According to HSE06 + SOC, conduction electrons in orthorhombic NiTiSi (Pnma) has a maximum S²σ/τ at 300 K of 2.9 ×10¹⁰ W/(m K² s), a maximum S²σ/τ at 600 K of 10 ×10¹⁰ W/(m K² s) and a maximum S²σ/τ at 900 K of 16 ×10¹⁰ W/(m K² s).

At the r2SCAN + SOC level, conduction electrons in PbBAsO₅ (P3₁) shows a maximum S²σ/τ at 300 K of 11 ×10¹⁰ W/(m K² s), a maximum S²σ/τ at 600 K of 20 ×10¹⁰ W/(m K² s) and a maximum S²σ/τ at 900 K of 25 ×10¹⁰ W/(m K² s).

At the r2SCAN + SOC level, conduction electrons in SnHgAg₂TeS₃ (Cm) (remark: The undoped crystal's own electrons and holes change the coefficient by 10 μV/K or more up to 10¹⁸ per cm³ at 300 K, up to 10¹⁹ at 600 K and up to 10¹⁹ at 900 K, and the second set's often at heavier doping and lower temperature too. Those values hang on the gap, and on giving electrons and holes the same relaxation time. r2SCAN usually makes a gap too narrow. HSE06 gives these bands a gap of 0.66 eV) shows a max. power factor/τ (Seebeck magnitude ≥ 100 μV/K, T = 600 K) of 2.6 ×10¹⁰ W/(m K² s) and a max. power factor/τ (Seebeck magnitude ≥ 100 μV/K, T = 900 K) of 5.4 ×10¹⁰ W/(m K² s).

At the r2SCAN + SOC level, holes in AlSiCN (P3m1) shows a maximum S²σ/τ at 300 K of 15 ×10¹⁰ W/(m K² s), a maximum S²σ/τ at 600 K of 39 ×10¹⁰ W/(m K² s) and a maximum S²σ/τ at 900 K of 63 ×10¹⁰ W/(m K² s).

At the HSE level, electrons in PrBr3 (P63/m) shows a max. power factor/τ (Seebeck magnitude ≥ 100 μV/K, T = 300 K) of 3.9 ×10¹⁰ W/(m K² s).

According to HSE06 + SOC, holes in CsLiMoO4 (F-43m) has a maximum S²σ/τ at 300 K of 32 ×10¹⁰ W/(m K² s), a maximum S²σ/τ at 600 K of 44 ×10¹⁰ W/(m K² s) and a maximum S²σ/τ at 900 K of 46 ×10¹⁰ W/(m K² s).

At the r2SCAN + SOC level, holes in PrAuGe (P63mc) (remark: The undoped crystal's own electrons and holes change the coefficient by 10 μV/K or more up to 10²¹ per cm³ at 300 K, up to 10²¹ at 600 K and up to 10²¹ at 900 K, and the second set's often at heavier doping and lower temperature too. Those values, of which some even have their sign reversed, hang on the overlap, and on giving electrons and holes the same relaxation time. r2SCAN can close a real gap. In the DFT code and without spin-orbit coupling, HSE06 gives these bands no gap) shows a maximum S²σ/τ at 600 K of 0.019 ×10¹⁰ W/(m K² s) and a maximum S²σ/τ at 900 K of 0.030 ×10¹⁰ W/(m K² s).

According to HSE06 + SOC, hole carriers in TiGeO₄ (P2₁/c) has a maximum S²σ/τ at 300 K of 5.3 ×10¹⁰ W/(m K² s), a maximum S²σ/τ at 600 K of 14 ×10¹⁰ W/(m K² s) and a maximum S²σ/τ at 900 K of 24 ×10¹⁰ W/(m K² s).

According to r2SCAN + SOC, conduction electrons in ordered SiSe₁.₅S₀.₅ (Cm) has a maximum S²σ/τ at 300 K of 4.8 ×10¹⁰ W/(m K² s), a maximum S²σ/τ at 600 K of 13 ×10¹⁰ W/(m K² s) and a maximum S²σ/τ at 900 K of 25 ×10¹⁰ W/(m K² s).

At the HSE06 + SOC level, hole carriers in SnIn₂CdAs₄ (I-42m) shows a max. power factor/τ (Seebeck magnitude ≥ 100 μV/K, T = 300 K) of 5.2 ×10¹⁰ W/(m K² s) and a max. power factor/τ (Seebeck magnitude ≥ 100 μV/K, T = 600 K) of 24 ×10¹⁰ W/(m K² s).

At the r2SCAN + SOC level, hole carriers in HfMg₂O₄ (Fd-3m) shows a maximum S²σ/τ at 300 K of 34 ×10¹⁰ W/(m K² s), a maximum S²σ/τ at 600 K of 40 ×10¹⁰ W/(m K² s) and a maximum S²σ/τ at 900 K of 38 ×10¹⁰ W/(m K² s).

According to r2SCAN + SOC, conduction electrons in Ga₂GeO₅ (Pnnm) has a maximum S²σ/τ at 900 K of 12 ×10¹⁰ W/(m K² s).

At the r2SCAN + SOC level, holes in InGeTe3 (R-3) (remark: The undoped crystal's own electrons and holes change the coefficient by 10 μV/K or more up to 10¹⁹ per cm³ at 900 K, and the second set's often at heavier doping and lower temperature too. Those values hang on the gap, and on giving electrons and holes the same relaxation time. r2SCAN usually makes a gap too narrow. HSE06 gives these bands a gap of 0.95 eV) shows a maximum S²σ/τ at 300 K of 14 ×10¹⁰ W/(m K² s), a maximum S²σ/τ at 600 K of 28 ×10¹⁰ W/(m K² s) and a maximum S²σ/τ at 900 K of 35 ×10¹⁰ W/(m K² s).

According to r2SCAN + SOC, conduction electrons in NbSeCl₃ (P2/c) (remark: The undoped crystal's own electrons and holes change the coefficient by 10 μV/K or more up to 10¹⁹ per cm³ at 900 K, and the second set's often at heavier doping and lower temperature too. Those values hang on the gap, and on giving electrons and holes the same relaxation time. r2SCAN usually makes a gap too narrow. HSE06 gives these bands a gap of 1.81 eV) has a maximum S²σ/τ at 300 K of 6.8 ×10¹⁰ W/(m K² s), a maximum S²σ/τ at 600 K of 10 ×10¹⁰ W/(m K² s) and a maximum S²σ/τ at 900 K of 11 ×10¹⁰ W/(m K² s).

According to HSE06 + SOC, conduction electrons in SrHBr (P4/nmm) has a maximum S²σ/τ at 300 K of 5.5 ×10¹⁰ W/(m K² s), a maximum S²σ/τ at 600 K of 19 ×10¹⁰ W/(m K² s) and a maximum S²σ/τ at 900 K of 39 ×10¹⁰ W/(m K² s).

According to r2SCAN + SOC, hole carriers in Ag₆SiO₈S (I4₁/amd) (remark: The undoped crystal's own electrons and holes change the coefficient by 10 μV/K or more up to 10¹⁹ per cm³ at 300 K, up to 10²⁰ at 600 K and up to 10²⁰ at 900 K, and the second set's often at heavier doping and lower temperature too. Those values, of which some even have their sign reversed, hang on the gap, and on giving electrons and holes the same relaxation time. r2SCAN usually makes a gap too narrow. HSE06 gives these bands a gap of 0.90 eV) has a maximum S²σ/τ at 300 K of 4.4 ×10¹⁰ W/(m K² s), a maximum S²σ/τ at 600 K of 8.3 ×10¹⁰ W/(m K² s) and a maximum S²σ/τ at 900 K of 7.4 ×10¹⁰ W/(m K² s).

At the HSE06 + SOC level, hole carriers in ordered Hg₀.₅Zn₀.₅S (P-4m2) shows a max. power factor/τ (Seebeck magnitude ≥ 100 μV/K, T = 600 K) of 30 ×10¹⁰ W/(m K² s).

At the r2SCAN + SOC level, holes in ilmenite-type ZnTiO3 (R-3) shows a maximum S²σ/τ at 300 K of 44 ×10¹⁰ W/(m K² s), a maximum S²σ/τ at 600 K of 65 ×10¹⁰ W/(m K² s) and a maximum S²σ/τ at 900 K of 67 ×10¹⁰ W/(m K² s).

According to HSE06 + SOC, conduction electrons in BaGeTeO₆ (P-6c2) has a maximum S²σ/τ at 300 K of 2.8 ×10¹⁰ W/(m K² s), a maximum S²σ/τ at 600 K of 8.3 ×10¹⁰ W/(m K² s) and a maximum S²σ/τ at 900 K of 14 ×10¹⁰ W/(m K² s).

According to r2SCAN + SOC, hole carriers in SnAgAsTe₃ (P2₁/m) (remark: The undoped crystal's own electrons and holes change the coefficient by 10 μV/K or more up to 10¹⁹ per cm³ at 600 K and up to 10²⁰ at 900 K, and the second set's often at heavier doping and lower temperature too. Those values, of which some even have their sign reversed, hang on the gap, and on giving electrons and holes the same relaxation time. r2SCAN usually makes a gap too narrow. HSE06 gives these bands a gap of 0.54 eV) has a maximum S²σ/τ at 300 K of 19 ×10¹⁰ W/(m K² s), a maximum S²σ/τ at 600 K of 28 ×10¹⁰ W/(m K² s) and a maximum S²σ/τ at 900 K of 35 ×10¹⁰ W/(m K² s).

At the r2SCAN + SOC level, hole carriers in Ga₂Cu₂Te₃S (C2) (remark: The undoped crystal's own electrons and holes change the coefficient by 10 μV/K or more up to 10¹⁸ per cm³ at 900 K, and the second set's often at heavier doping and lower temperature too. Those values hang on the gap, and on giving electrons and holes the same relaxation time. r2SCAN usually makes a gap too narrow. HSE06 gives these bands a gap of 1.36 eV) shows a maximum S²σ/τ at 300 K of 6.9 ×10¹⁰ W/(m K² s), a maximum S²σ/τ at 600 K of 26 ×10¹⁰ W/(m K² s) and a maximum S²σ/τ at 900 K of 50 ×10¹⁰ W/(m K² s).

According to r2SCAN + SOC, conduction electrons in Bi₂Te₃ (R3m) (remark: The undoped crystal's own electrons and holes change the coefficient by 10 μV/K or more up to 10¹⁸ per cm³ at 300 K, up to 10¹⁹ at 600 K and up to 10²⁰ at 900 K, and the second set's often at heavier doping and lower temperature too. Those values hang on the gap, and on giving electrons and holes the same relaxation time. r2SCAN usually makes a gap too narrow. HSE06 gives these bands a gap of 0.25 eV) has a maximum S²σ/τ at 300 K of 5.4 ×10¹⁰ W/(m K² s) and a maximum S²σ/τ at 600 K of 13 ×10¹⁰ W/(m K² s).

At the r2SCAN + SOC level, conduction electrons in ScAgSeS (R3m) (remark: The undoped crystal's own electrons and holes change the coefficient by 10 μV/K or more up to 10¹⁸ per cm³ at 900 K, and the second set's often at heavier doping and lower temperature too. Those values hang on the gap, and on giving electrons and holes the same relaxation time. r2SCAN usually makes a gap too narrow. HSE06 gives these bands a gap of 1.82 eV) shows a maximum S²σ/τ at 300 K of 21 ×10¹⁰ W/(m K² s), a maximum S²σ/τ at 600 K of 50 ×10¹⁰ W/(m K² s) and a maximum S²σ/τ at 900 K of 78 ×10¹⁰ W/(m K² s).

According to HSE06 + SOC, electrons in In3AlSb4 (I-42m) has a maximum S²σ/τ at 300 K of 7.9 ×10¹⁰ W/(m K² s), a maximum S²σ/τ at 600 K of 27 ×10¹⁰ W/(m K² s) and a maximum S²σ/τ at 900 K of 53 ×10¹⁰ W/(m K² s).

According to r2SCAN + SOC, electrons in Rb2CaH4 (I4/mmm) has a maximum S²σ/τ at 300 K of 17 ×10¹⁰ W/(m K² s), a maximum S²σ/τ at 600 K of 35 ×10¹⁰ W/(m K² s) and a maximum S²σ/τ at 900 K of 57 ×10¹⁰ W/(m K² s).

According to HSE06 + SOC, electrons in SrAl2O4 (P63) has a maximum S²σ/τ at 300 K of 2.7 ×10¹⁰ W/(m K² s), a maximum S²σ/τ at 600 K of 7.5 ×10¹⁰ W/(m K² s) and a maximum S²σ/τ at 900 K of 14 ×10¹⁰ W/(m K² s).

According to HSE06 + SOC, conduction electrons in AlPS₄ (I222) has a maximum S²σ/τ at 300 K of 5.2 ×10¹⁰ W/(m K² s), a maximum S²σ/τ at 600 K of 14 ×10¹⁰ W/(m K² s) and a maximum S²σ/τ at 900 K of 24 ×10¹⁰ W/(m K² s).

At the r2SCAN + SOC level, conduction electrons in UY₆O₁₂ (R-3) (remark: The electrons are so heavy that they may hop rather than move in bands, which the calculation assumes) shows a maximum S²σ/τ at 300 K of 0.42 ×10¹⁰ W/(m K² s), a maximum S²σ/τ at 600 K of 0.22 ×10¹⁰ W/(m K² s) and a maximum S²σ/τ at 900 K of 0.15 ×10¹⁰ W/(m K² s).

According to HSE06 + SOC, conduction electrons in Rb₂Bi₂Se₃O₉F₂ (Cm) has a maximum S²σ/τ at 300 K of 3.6 ×10¹⁰ W/(m K² s), a maximum S²σ/τ at 600 K of 9.6 ×10¹⁰ W/(m K² s) and a maximum S²σ/τ at 900 K of 14 ×10¹⁰ W/(m K² s).

According to r2SCAN + SOC, hole carriers in ZnNaAs (P4/nmm) (remark: The undoped crystal's own electrons and holes change the coefficient by 10 μV/K or more up to 10¹⁸ per cm³ at 900 K, and the second set's often at heavier doping and lower temperature too. Those values hang on the gap, and on giving electrons and holes the same relaxation time. r2SCAN usually makes a gap too narrow) has a maximum S²σ/τ at 300 K of 19 ×10¹⁰ W/(m K² s), a maximum S²σ/τ at 600 K of 54 ×10¹⁰ W/(m K² s) and a maximum S²σ/τ at 900 K of 85 ×10¹⁰ W/(m K² s).

At the r2SCAN + SOC level, hole carriers in Ta₂Bi₂SrO₉ (I4/mmm) shows a maximum S²σ/τ at 300 K of 19 ×10¹⁰ W/(m K² s), a maximum S²σ/τ at 600 K of 30 ×10¹⁰ W/(m K² s) and a maximum S²σ/τ at 900 K of 36 ×10¹⁰ W/(m K² s).

At the r2SCAN + SOC level, holes in K3YV2O8 (P-3m1) shows a maximum S²σ/τ at 300 K of 24 ×10¹⁰ W/(m K² s), a maximum S²σ/τ at 600 K of 30 ×10¹⁰ W/(m K² s) and a maximum S²σ/τ at 900 K of 30 ×10¹⁰ W/(m K² s).